crystal, space group, system, functional, remark, result
Y-Mg-Al compound Y4MgAl2, R-3m, -, r²SCAN, -, net spin moment 0.00 μ_B/atom
Tl2SnClF5, I4mm, -, r²SCAN+rVV10, -, formation energy per atom -2.25 eV/atom
La2Ni3MnSi4, P-4m2, -, PBEsol, without LO-TO splitting, highest optical phonon frequency at Γ 355 1/cm
Co-Zn compound Co4Zn5, I4/mmm, -, r²SCAN, -, formation energy per atom 0.03 eV/atom
Y2In2SeS3, P3m1, -, r²SCAN+rVV10, -, mean Bader basin volume V_Bader of Y 14.6 Å^3; mean Bader basin volume V_Bader of In 28.1 Å^3; mean Bader basin volume V_Bader of Se 32.4 Å^3; mean Bader basin volume V_Bader of S 29.9 Å^3
Y2Pt4SnGe3 (yttrium platinum tin germanide), P-4m2, -, r²SCAN, -, "electron occupation of the 5p subshell per tin atom 2.7; tin 5p band centre (filled states only, Fermi level at zero) -4.20 eV; electron occupation of the 4s subshell per germanium atom 1.4; germanium 4s band centre (filled states only, Fermi level at zero) -9.48 eV; electron occupation of the 4p subshell per germanium atom 2.9; germanium 4p band centre (filled states only, Fermi level at zero) -4.12 eV"
Cr-Ir-Pd compound CrIrPd2, P4/mmm, -, r²SCAN, -, "ωp 5.43 eV; vF,rms 3.90 ×10⁵ m/s; ρ0 × λ 6.93 ×10⁻¹⁶ Ω m²; lowest Drude plasma frequency 5.28 eV; ħω_p (max) 5.73 eV; ρλ along the most favorable axis 6.22 ×10⁻¹⁶ Ω m²"
Ti2PdN, P63/mmc, "(11-20) surface, 4.4 Å film", HSE06, -, theoretical band gap Eg 0.00 eV
Ta3AlC2 MAX phase, -, at 300 kelvin, r²SCAN, "metallic, and in good metals electrons carry most of the heat; the lattice part leaves out scattering by electrons, so may be too high", Wiedemann–Franz electronic thermal conductivity at 300 K 28 W/m·K; a-axis lattice thermal conductivity 52 W/m·K; lattice thermal conductivity along the b axis 52 W/m·K; LTC along the c-axis 16 W/m·K
"titanium digermanide (001) on top of rhombohedral gallium oxide (0001), lattice match 2", -, -, r²SCAN+rVV10 with HSE06 band edges, this method failed a lab check: a barrier's change between two metals on one substrate, n-type Schottky barrier 0.867 eV; p-type Schottky barrier 3.77 eV
Sc-Cu-Bi compound Sc2Cu2Bi, P4/mbm, -, r²SCAN+SOC, doubtful: it includes the strain energy of another functional's geometry, formation energy per atom -0.37 eV/atom
KAgSeO4, P31c, -, r²SCAN, -, DOS effective mass md* of the conduction band 0.49 m0; effective conduction band density of states (300 K) 8.6e+18 per cm³; gap to the next-higher conduction band 1.12 eV; effective hole mass 3.1 m0; hole density-of-states effective mass 11 m0; VB effective density of states at 300 K 9.6e+20 per cm³
gallium(III) nitride, -, As-for-N substitution paired with a Ca-for-Ga substitution (As_N–Ca_Ga), HSE06, As_N–Ca_Ga can rearrange into a lower defect, binding energy Eb for (As_N–Ca_Ga)^3+ from As_N^+ + Ca_Ga^+ + h⁺ (positive means attraction) 1.59 eV; binding energy Eb for (As_N–Ca_Ga)^2+ from As_N^+ + Ca_Ga^+ (positive means attraction) 1.19 eV; binding energy Eb for (As_N–Ca_Ga)^+ from As_N^+ + Ca_Ga^0 (positive means attraction) 0.69 eV; binding energy Eb for (As_N–Ca_Ga)^0 from As_N^0 + Ca_Ga^0 (positive means attraction) 0.39 eV; binding energy Eb for (As_N–Ca_Ga)^- from As_N^0 + Ca_Ga^- (positive means attraction) -0.41 eV
KCaErCl6 (potassium calcium erbium chloride), P-31c, -, r²SCAN+rVV10, -, DOS effective mass md* of the conduction band 5.8 m0; effective conduction band density of states (300 K) 3.5e+20 per cm³; gap to the next-higher conduction band 0.00 eV
Au2TeS, Cm, -, HSE06 with spin–orbit coupling, -, intrinsic σ/τ at 300 K 5.1 ×10¹⁸ per Ω m s; intrinsic σ/τ at 600 K 9.2 ×10¹⁸ per Ω m s; intrinsic σ/τ at 900 K 15 ×10¹⁸ per Ω m s
LiRhS2 (lithium rhodium sulfide), P-3m1, +1.5% [0001]/[1-100] shear strain, PBEsol, -, energy difference ΔE with respect to the unstrained lattice 0.346 meV atom⁻¹; τ_shear 0.481 GPa
C12H12CdCl2N2, C2/c, -, r²SCAN+rVV10, -, energy above the ground-state hull 153 meV atom⁻¹; cohesive energy per atom 4.82 eV/atom; crystal density 1.97 g cm⁻³
Au-Bi compound Au3Bi, R-3m, -, r²SCAN, -, interband imaginary permittivity ε″ at 3 eV 16; interband imaginary permittivity ε″ at 5 eV 6.1
Sr4Cu2O7 (strontium copper oxide), P21/c, "Cl-for-O substitution (Cl_O), Wyckoff position 4e at (0.31, 0.73, 0.19)", r²SCAN with HSE06 band edges, further charges may be stable, emission FWHM at 300 K for hole capture in charge state 0 0.34 eV
V11Co, Immm, -, r²SCAN, -, shear modulus 46.3 GPa; E 128 GPa; Poisson coefficient 0.39; crystal density 6.64 g cm⁻³; inverse volume compressibility 188 GPa; universal anisotropy index A^U 1.3
Mg-Rh-Pt compound MgRh2Pt, P4/mmm, "neutral Rh monovacancy (V_Rh), 32-atom cell, chemical potentials of the pure elements", r²SCAN, -, defect formation enthalpy ΔHf 1.43 eV
SrPu(PO4)2, C2/m, -, r²SCAN, -, energy above the ground-state hull 10 meV atom⁻¹; cohesive energy per atom 5.85 eV/atom; crystal density 5.08 g cm⁻³; formation energy with SOC -2.988 eV/atom
Mg2InNbN4, Pmn21, -, r²SCAN, -, wavenumber ν̃ of the most intense IR line 627 1/cm; integrated intensity of the strongest infrared absorption band 2547 km/mol; total infrared absorption intensity 8803 km/mol; frequency of the highest polar LO mode 806 1/cm
La-Y-Au compound LaYAu, Amm2, -, r²SCAN, -, La-5d N(EF) per eV per La atom 0.84; La-4f N(EF) per eV per La atom 0.10; Y-4d N(EF) per eV per Y atom 0.81; Au-5d N(EF) per eV per Au atom 0.056